Computed values

Crystal  Functional  Result
PbTi3O7(001)/CaF2(111) heterojunction  r²SCAN+rVV10 with HSE06 band edges  valence band offset (PbTi3O7 relative to CaF2) 3.42 eV; conduction band offset (PbTi3O7 relative to CaF2) -2.79 eV
HfPdSn(110)/Si(110) heterojunction  r²SCAN+rVV10 with HSE06 band edges  valence band offset (HfPdSn relative to Si) 0.20 eV; conduction band offset (HfPdSn relative to Si) -0.34 eV
tetragonal BaTiO3(100)/PbS(110) heterojunction  r²SCAN+rVV10 with HSE06 band edges  valence band offset (BaTiO3 relative to PbS) -2.55 eV